1. NiAs-type baria (BaO) (P6_3/mmc, no. 194): r2SCAN meta-GGA lowest optical phonon at the zone centre (negative if imaginary) 79.47 cm⁻¹, mean linear thermal expansion coefficient at 300 K 15.05 10⁻⁶/K, thermal expansion coefficient across the c axis at 300 K 15.63 10⁻⁶/K, thermal expansion coefficient along the c axis at 300 K 13.90 10⁻⁶/K, mean Grüneisen parameter at 300 K 1.800, heat capacity at constant pressure at 300 K 47.50 J/(mol K); vs experimental value: BaO (B1, Fm-3m): linear thermal expansion coefficient = 17.8 10⁻⁶/K (293 to 1148 K); BaO (Fm-3m): heat capacity = 47.3 J/(mol K) (298.15 K); BaO (cubic, Fm-3m): linear thermal expansion coefficient = 17.8 10⁻⁶/K; BaO (rock salt, Fm-3m): Grüneisen parameter = 1.631 (298 K)
2. Fe3Ni2Pt4 (C2/m, no. 12): r2SCAN meta-GGA energy above hull 34 meV/atom, cohesive energy 5.38 eV/atom, states at Fermi level 0.57 per eV per atom, unenhanced Sommerfeld coefficient 12.06 mJ/(mol K²), density 14.67 g/cm³, formation energy with spin-orbit coupling -0.258 eV/atom
3. SnTeSe4 (C2/m, no. 12): r2SCAN+rVV10 isochoric heat capacity (50 K) 63.6 J/(mol K), isochoric heat capacity (100 K) 113.4 J/(mol K), isochoric heat capacity (200 K) 138.6 J/(mol K), isochoric heat capacity (298 K) 144.6 J/(mol K), isochoric heat capacity (600 K) 148.2 J/(mol K), isochoric heat capacity (1000 K) 149.4 J/(mol K)
4. copper indium ditelluride (CuInTe2) (R3m, no. 160): DFT (PBEsol) lowest optical phonon at the zone centre (negative if imaginary) 31.28 cm⁻¹, mean linear thermal expansion coefficient at 300 K 8.258 10⁻⁶/K, thermal expansion coefficient across the c axis at 300 K 8.134 10⁻⁶/K, thermal expansion coefficient along the c axis at 300 K 8.505 10⁻⁶/K, mean Grüneisen parameter at 300 K 0.889, heat capacity at constant pressure at 300 K 97.92 J/(mol K); vs experimental value: CuInTe2 (I-42d): linear thermal expansion coefficient = 7.1 10⁻⁶/K; CuInTe2 (chalcopyrite, I-42d): linear thermal expansion coefficient = 7.1 10⁻⁶/K (300 K)
5. IrNi3 (P4/mmm, no. 123): PBEsol+DMFT electronic heat capacity coefficient γ 36.040 mJ/(mol K²)
6. Sr2Fe2BiPN (Cm, no. 8): PBEsol+DMFT electronic heat capacity coefficient γ 21.063 mJ/(mol K²)
7. Ba3Cu11 (Immm, no. 71): r2SCAN meta-GGA energy above hull 43 meV/atom, cohesive energy 3.48 eV/atom, states at Fermi level 0.40 per eV per atom, unenhanced Sommerfeld coefficient 13.0 mJ/(mol K²), density 6.82 g/cm³
8. Ga2GeO5 (Pnnm, no. 58): r2SCAN meta-GGA isochoric heat capacity (50 K) 18.4 J/(mol K), isochoric heat capacity (100 K) 56.0 J/(mol K), isochoric heat capacity (200 K) 111.2 J/(mol K), isochoric heat capacity (298 K) 143.2 J/(mol K), isochoric heat capacity (600 K) 180.8 J/(mol K), isochoric heat capacity (1000 K) 192.0 J/(mol K)